Simulation summary

| Crystal | Symmetry | Method | Result |
|---|---|---|---|
| CsNi4As7 | R-3 | r2SCAN | net magnetisation 0.00 μB per formula unit |
| Fe5O8 | C2/m | r2SCAN+U | magnetic moment 4.00 μB/formula unit |
| Rb2CoBeH6 | P-3m1 | r2SCAN | total magnetic moment 1.0 μB per formula unit |
| Sr7Mn4O15 | P2_1/c | r2SCAN+U | net magnetisation 0.00 μB per formula unit |